Simulation summary

compound & space group & system & functional & remark & paramagnet's electronic thermal conductivity at 600 K by DMFT [W/(m K)] \\
\hline
Fe6Ti6H & P4/mmm & double counting: fixed, bands: r2scan, kelvin: 600 & r2SCAN+DMFT at 600 K with a fixed double counting & with mostly assumed scattering & 19.8 \\